DFT-r2SCAN predicts that monoclinic lanthanum scandium indium oxide (La2ScInO6) [P2_1/c] has a calculated E_g of 4.88 eV.
DFT-PBEsol gives the point defect Si_Al (site 1 of 2) in tetragonal AlBAs2 [P-4m2] (16.7% Si doping) a calculated energy gap between occupied and unoccupied states of 0.000 eV.
DFT-HSE06 gives monoclinic strontium cadmium iodide (SrCdI4) [C2/m] a calculated minimum direct band gap of 3.24 eV.
DFT-PBEsol gives orthorhombic intermetallic NiCuZn [Imm2] an electron-phonon resistivity at 300 K of 3.9 μΩ·cm.
When unstrained SrCl2 (Fm-3m) is measured, the band gap is 7.5 eV. GW (G0W0@LDA) predicts that fluorite-type strontium chloride (+3% biaxial strain in (001), no Poisson relaxation) has a calculated E_g (direct) of 7.728 eV.
PET-OMAD-S (machine-learned potential) predicts that hexagonal zirconium tantalum niobium nitride (ZrTaNb2N4) [P-6m2] has a lowest optical-branch frequency at the BZ center (negative for an imaginary mode) of 104.7 cm⁻¹.
DFT-r2SCAN gives cubic cesium potassium antimonide (Cs2KSb) [F-43m] a calculated density of 3.95 g cm⁻³, a formation energy with respect to competing phases of 19 meV atom⁻¹ and an E_coh of 1.73 eV atom⁻¹.
WC gives cubic scandium phosphide [Fm-3m] (at the lattice parameters of PrP) a calculated E_g of 0.00 eV.
DD-r2SCANH with spin-orbit coupling predicts that monoclinic WSeBr4 [Cc] has a DD-r²SCANH direct–fundamental gap difference E_g,dir − E_g of 0.06 eV.
DFT-r2SCAN gives monoclinic intermetallic Sr3Pd5Zn4 [C2/m] a calculated density of 7.61 g cm⁻³, an E_coh of 3.24 eV atom⁻¹ and a density of states at the Fermi energy of 0.41 per eV per atom.
DFT (LDA) gives tetragonal Al2BAs3 [I-4m2] (-1% (110) biaxial strain) an atomic volume of 19.0 Å³ per atom.
Experimentally, FeAsSe (arsenopyrite type, P21/c) has a band gap of 0.6 eV (ceramic, thermal gap, from data at 600-900 K, resistivity versus temperature). PBEsol+DMFT at 600 K with a fixed double counting, paramagnetic gives FeAsSe [Pmn21] (double counting: fixed, kelvin: 600) a PM-state E_gap (DMFT) of 0.0 eV, a mass renormalisation factor within DMFT of 2.2, a DMFT Sommerfeld coefficient per mole of formula units of 19.6 mJ/(mol K²), a maximum single-axis long-lived local moment of the paramagnetic phase from DMFT of 0.8 μB and a largest equal-time local moment along one axis in DMFT of 1.81 μB.
r2SCAN+rVV10 predicts that tetragonal potassium tantalum vanadium chloride (KTaVCl7) [P4_2/mmc] has an atomic volume of 23.7 Å³ per atom.
DFT-r2SCAN predicts that Rb7Ni2F11 [I4/mmm] has a magnetic moment per atom of 0.00 μB per atom.
DFT-PBEsol predicts that monoclinic intermetallic Ca2Ag3Ga3 [Pm] (-1.5% (010) biaxial strain) has a DOS near E_F (about ±0.2 eV) of 0.471 states/eV per atom.
DFT-HSE06 gives NaCuO [Cmme] a magnetic moment per atom of 0.00 μB per atom.